At the r²SCAN level, Ti₂NbAl (Cmcm) shows a volume of the unit cell (Z = 4) of 268.0 Å³ and a volume per atom of 16.75 Å³. According to GGA-PBE, PdNi₃Ge₂Si₂ (Pm) has a cell volume of 110.7 Å³, a number of atoms in the cell of 8 and a volume per atom of 13.83 Å³.